Simulation summary

| Compound | Method | Remark | Refraction index | Double refraction | lab value |
|---|---|---|---|---|---|
| chrysoberyl (Al2BeO4) | HSE | of the electrons alone, at long wavelengths | 1.72 | 0.00524 | refractive index = 1.74 (chrysoberyl, mean of principal indices), size of the birefringence = 0.009 (chrysoberyl, single crystal, at 589 nm) |